First-principles data

| Formula | Space group | Theory | Remark | Result |
|---|---|---|---|---|
| Zr2Ag | Cmmm | EAM (force field) | - | volume of the conventional unit cell 256.8 Å³; number of formula units Z 4 |
| CdPtF6 | R-3 | r2SCAN | - | volume of the conventional unit cell (hexagonal axes) 331.0 Å³; number of atoms in the cell 24; volume per atom 13.79 Å³ |
| CdSnSbP | Cc | r2SCAN+rVV10 | - | volume of the conventional unit cell 470.6 Å³; number of formula units Z 4 |
| Cu3Ta2O8 | P-1 | r2SCAN | not the ground state | volume of the conventional unit cell (Z = 1) 150.0 Å³ |
| PbH4 | Cmcm | LDA | - | volume of the conventional unit cell (20 atoms) 213.4 Å³ |
| MoPt | Pmma | EAM (force field) | - | volume of the conventional unit cell (Z = 2) 63.81 Å³ |
| CdBeSe2 | Pmc21 | r2SCAN | - | volume of the conventional unit cell (Z = 2) 179.1 Å³ |
| Zr2RuIn | P4/mmm | TPSS | - | volume of the conventional unit cell (4 atoms) 79.01 Å³ |
| AgLiCl2 | R-3m | PET-MAD-S 1.6 (machine-learned potential) | - | volume of the conventional unit cell (hexagonal axes) 231.6 Å³; number of atoms in the cell 12 |
| Zr3CoSi3 | Pnma | r2SCAN | - | volume of the conventional unit cell (28 atoms) 458.4 Å³; volume per atom 16.37 Å³ |
| Os4Ga | I4/m | optPBE-vdW | - | volume of the conventional unit cell 145.9 Å³; number of atoms in the cell 10 |
| Rb3LiCu2F9 | P-3m1 | r2SCAN | - | volume of the conventional unit cell 200.9 Å³; number of atoms in the cell 15 |